{"formula": "Si₀.₁₆C₀.₅₁N₀.₁₃H₀.₂ glass (2.572 g/cm3)", "xc": "r2SCAN+rVV10", "remark": "a learned potential made the glass; the alloy has partly unmixed", "vibrational entropy S_vib at 300 K [k_B per atom]": 0.794, "zero-point energy (ZPE) [meV/atom]": 174}
{"formula": "BiPd2Se3", "sg": "P-3m1", "xc": "r2SCAN", "E_hull [meV/atom]": 59, "energy of cohesion [eV/atom]": 3.36, "Fermi-level density of states [per eV per atom]": 0.46, "band-structure Sommerfeld coefficient γ_band [mJ/(mol K²)]": 6.42, "density [g/cm³]": 8.16, "spin-orbit-corrected formation energy per atom [eV/atom]": -0.335}